We ran r2SCAN+rVV10 on NaMgPdAgSb2 (R3m) and found that its magnetic moment is 0.00 μB/formula unit.
We ran r2SCAN+U on Ga3TiO6 (P-1) and found that its magnetic moment is 0.00 μB/formula unit.